DFT results

## BeO4RbV [Pna2_1, #33]
r2SCAN results
occupation n_4p per Rb atom: 6.0
rubidium 4p band centre (filled states only, valence band top at zero): -8.50 eV
occupation n_3d per V atom: 3.0
vanadium 3d band centre (filled states only, valence band top at zero): -3.00 eV
occupation n_2p per O atom: 4.9
oxygen 2p band centre (filled states only, valence band top at zero): -1.96 eV

## Ba3Yb2MoO9 [P-3m1]
r2SCAN results
occupation n_5p per Ba atom: 5.9
barium 5p band centre (filled states only, valence band top at zero): -11.76 eV
occupation n_5d per Yb atom: 1.3
ytterbium 5d band centre (filled states only, valence band top at zero): -3.10 eV
occupation n_4f per Yb atom: 13
ytterbium 4f band centre (filled states only, valence band top at zero): -1.37 eV

## CdFNbO3 [P2_1/m, #11]
r2SCAN results
occupation n_2p per F atom: 5.7
fluorine 2p band centre (filled states only, valence band top at zero): -2.97 eV

## HfN2Nb [Pbcm, #57]
r2SCAN results
occupation n_5d per Hf atom: 2.4
occupied Hf 5d band centre relative to E_F: -4.38 eV
occupation n_4d per Nb atom: 3.5
occupied Nb 4d band centre relative to E_F: -3.84 eV
occupation n_2p per N atom: 4.1
occupied N 2p band centre relative to E_F: -5.46 eV

## B3Co10Mo [Fm-3m, #225]
r2SCAN results
occupation n_4d per Mo atom: 5.3
occupied Mo 4d band centre relative to E_F: -3.40 eV
occupation n_3d per Co atom: 7.8
occupied Co 3d band centre relative to E_F: -2.59 eV
occupation n_2p per B atom: 2.9
occupied B 2p band centre relative to E_F: -4.66 eV

## Ag2Cl6CuPd [P1, #1]
r2SCAN+U+rVV10 results
occupation n_3p per Cl atom: 5.5
chlorine 3p band centre (filled states only, valence band top at zero): -3.15 eV

## Ba2LaMoO6 [C2/m, #12]
r2SCAN+U results
occupation n_4d per Mo atom: 3.4
molybdenum 4d band centre (filled states only, valence band top at zero): -4.66 eV
occupation n_2p per O atom: 4.9
oxygen 2p band centre (filled states only, valence band top at zero): -3.18 eV

## KSb3Se8Sm2 [Pnma, #62]
r2SCAN+rVV10 results
occupation n_4p per Se atom: 4.6
selenium 4p band centre (filled states only, valence band top at zero): -2.50 eV

## GaLiO8S2 [C2/m, #12]
r2SCAN results
occupation n_2p per O atom: 4.9
oxygen 2p band centre (filled states only, valence band top at zero): -3.15 eV

## Ba2In3Pt [Cm, #8]
r2SCAN results
occupation n_5p per In atom: 2.4
occupied In 5p band centre relative to E_F: -2.15 eV

## As2GaLiO7 [C2, #5]
r2SCAN results
occupation n_4s per Ga atom: 0.5
gallium 4s band centre (filled states only, valence band top at zero): -6.57 eV
occupation n_4p per Ga atom: 0.8
gallium 4p band centre (filled states only, valence band top at zero): -4.34 eV
occupation n_4s per As atom: 0.5
arsenic 4s band centre (filled states only, valence band top at zero): -8.68 eV

## Ge6Rh7Zr4 [Im-3m, #229]
r2SCAN results
occupation n_4d per Zr atom: 2.9
occupied Zr 4d band centre relative to E_F: -3.14 eV
occupation n_4d per Rh atom: 8.3
occupied Rh 4d band centre relative to E_F: -3.37 eV
occupation n_4s per Ge atom: 1.3
occupied Ge 4s band centre relative to E_F: -9.78 eV

## Hg [R-3m, #166]
r2SCAN results
occupation n_5d per Hg atom: 10
occupied Hg 5d band centre relative to E_F: -7.15 eV

## AgAu2In2 [P4/mbm]
r2SCAN results
occupation n_5p per In atom: 2.1
occupied In 5p band centre relative to E_F: -3.93 eV

## Ni4PdPt [Pmmm, #47]
r2SCAN results
occupation n_3d per Ni atom: 8.8
occupied Ni 3d band centre relative to E_F: -2.13 eV
occupation n_4d per Pd atom: 9.3
occupied Pd 4d band centre relative to E_F: -3.48 eV
occupation n_5d per Pt atom: 9.0
occupied Pt 5d band centre relative to E_F: -3.97 eV

## BaPd3AsP [Cmcm]
r2SCAN results
occupation n_5p per Ba atom: 6.0
occupied Ba 5p band centre relative to E_F: -13.93 eV
occupation n_4d per Pd atom: 9.2
occupied Pd 4d band centre relative to E_F: -3.52 eV
occupation n_4s per As atom: 1.7
occupied As 4s band centre relative to E_F: -11.33 eV